Calculated properties

Within HSE06 hybrid DFT, Hf2ZrN [Cmmm] is found to have a cell volume (Z = 2) of 141.7 Å³.

Within HSE06 hybrid DFT, Cd2In2O5 [R3m] is found to have a cell volume (hexagonal axes) of 395.1 Å³ and a number of atoms in the cell of 27.

CsAlTe2 [I4/mcm] was studied in r2SCAN meta-GGA, where its cell volume (Z = 4) equals 607.2 Å³.

CeSeCl [P4/nmm] was studied in SevenNet-l3i5 (machine-learned potential), where its cell volume (Z = 2) equals 147.5 Å³.

Within PBE+D3, GaN [P63/mmc] is found to have a cell volume (4 atoms) of 39.66 Å³.

InAlS3 [P63/mmc] was studied in SevenNet-l3i5 (machine-learned potential), where its cell volume (Z = 2) equals 212.2 Å³.

Within DFT-LDA, HfSeN2S [I-4m2] is found to have a cell volume (10 atoms) of 151.0 Å³ and a volume per atom of 15.10 Å³.

LiBe3O(BO3)(CO3) [P1] was studied in r2SCAN meta-GGA, where its cell volume equals 115.0 Å³ and its number of atoms in the cell equals 13.